Calculated properties

At the DFT-r2SCAN level, HfPdGa in Pnma, no. 62 shows a magnetic moment of 0.00 μB/formula unit.

At the DFT-PBE level, VMn$_2$Si$_{12}$ in C2/c, no. 15 (remark: another spin order may be lower) shows a magnetic moment of 0.84 μB/formula unit.

According to r²SCAN+rVV10, KMn$_2$SnO$_6$ in Ama2, no. 40 has a magnetic moment of 0.00 μB/formula unit.

According to r²SCAN+U, Cs$_2$V$_5$O$_{13}$ in C2, no. 5 (remark: the magnetic order is undecided) has a magnetic moment of 1.0 μB/formula unit.

At the DFT-r2SCAN level, Rh3ZnAl2 in P4/mmm shows a magnetic moment of 0.00 μB/formula unit.

According to r²SCAN+rVV10, TlBO$_3$ in P6$_3$22, no. 182 has a magnetic moment of 0.00 μB/formula unit.

According to DFT-r2SCAN, Sr$_3$TaAs$_3$O in Pnma, no. 62 has a magnetic moment of 0.00 μB/formula unit.

At the DFT (LDA) level, MnFeSn in Pnma, no. 62 shows a magnetic moment of 4.66 μB/formula unit.

At the DFT-r2SCAN level, Y$_2$Ni$_{17}$ in P6$_3$/mmc, no. 194 shows a magnetic moment of 9.04 μB/formula unit.

At the DFT-HSE06 level, Be$_2$PN$_3$ in Cmc2$_1$, no. 36 shows a magnetic moment of 0.00 μB/formula unit.

At the DFT-r2SCAN level, Nb3Ru5B2 in P4/mbm shows a magnetic moment of 0.00 μB/formula unit.

According to rVV10, Ti$_2$ZrMoSe$_6$S$_2$ in C2, no. 5 (remark: another spin order may be lower) has a magnetic moment of 1.81 μB/formula unit.

At the DFT-r2SCAN level, Os2TiGa in Fm-3m shows a magnetic moment of 0.00 μB/formula unit.

At the DFT-PBEsol level, Cs2MnSnTe4 in Fddd (remark: other calculations of this phase find no net moment) shows a magnetic moment of 5.00 μB/formula unit.

At the DFT-r2SCAN level, Ba$_4$Ta$_2$Se$_9$ in C2/c, no. 15 shows a magnetic moment of 0.00 μB/formula unit.

According to DFT-PBE, CrNiAs$_6$P$_2$ in P$\bar{3}$1c, no. 163 has a magnetic moment of 0.00 μB/formula unit.

According to MS2, Li$_9$Sc$_{26}$Ru$_{18}$ in Cm, no. 8 has a magnetic moment of 0.00 μB/formula unit.

At the r²SCAN+rVV10 level, Sr$_2$MnGaSe$_5$ in Cmc2$_1$, no. 36 shows a magnetic moment of 4.00 μB/formula unit.

At the DFT-r2SCAN level, Y6Zn23 in Fm-3m shows a magnetic moment of 0.00 μB/formula unit.

At the DFT-r2SCAN level, Co$_2$V$_2$O$_7$ in P$\bar{1}$, no. 2 shows a magnetic moment of 0.00 μB/formula unit.

At the PBE+U level, NaCr$_3$Al$_4$O$_{12}$ in R$\bar{3}$, no. 148 (remark: another spin order may be lower) shows a magnetic moment of 7.0 μB/formula unit.

At the DFT-r2SCAN level, CsTi$_3$GeBi$_4$ in P6/mmm, no. 191 (remark: the magnetic order is undecided) shows a magnetic moment of 1.93 μB/formula unit.

According to DFT-r2SCAN, RaBaSn₂O₆ in P-6m2 has a magnetic moment of 0.00 μB/formula unit.

According to DFT-PBE, Na$_2$MnFeH$_6$ in R3m, no. 160 has a magnetic moment of 5.0 μB/formula unit.

According to DFT-r2SCAN, FeGa2Al6 in P-62m has a magnetic moment of 0.35 μB/formula unit.

According to HSEsol, RbKNaSb in P6$_3$mc, no. 186 has a magnetic moment of 0.00 μB/formula unit.

According to DFT-r2SCAN, orthoenstatite-type MgGeO$_3$ has a magnetic moment of 0.00 μB/formula unit.

According to DFT-PBEsol, CaFe$_2$ZrO$_6$ in R32, no. 155 (remark: another spin order may be lower) has a magnetic moment of 5.71 μB/formula unit.

At the r²SCAN+rVV10 level, MnFeSnSe$_3$ in P$\bar{1}$, no. 2 shows a magnetic moment of 0.00 μB/formula unit.

At the r²SCAN+rVV10 level, Pt$_2$BiSb in Pmmn, no. 59 shows a magnetic moment of 0.00 μB/formula unit.

At the r²SCAN+rVV10 level, BaGa$_2$Se$_4$ in I$\bar{4}$, no. 82 shows a magnetic moment of 0.00 μB/formula unit.

According to DFT-r2SCAN, Al(AsF6)F2 in P-1 has a magnetic moment of 0.00 μB/formula unit.